DFT results

formula  space group  system  theory  work function [eV]
PdUSb(0001) slab  P6_3/mmc, #194  top layer half a layer of U, then PdSb  r2SCAN  2.7
ScPo  R-3m  (01-15) surface  r2SCAN  3.0
PbAu2Ca2(110) slab  P4/mbm, #127  top layer half a layer of Ca, then 2 Pb  r2SCAN  3.2
ZnZr3N(011) slab  Cmcm, #63  -  r2SCAN  3.5
Mo2MgSi2(100) slab  P4/mbm, #127  top layer Si, then Mo  r2SCAN  4.5
BePd3(021) slab  Cmcm, #63  top layer Pd, then Be  r2SCAN  4.9
Ir2NiF9(10-10) slab  P321, #150  top layer half a layer of NiF, then F  r2SCAN  7.4
RuTi3(110) slab  Fm-3m, #225  slab thickness = 6.6 Å  HSE06  4.2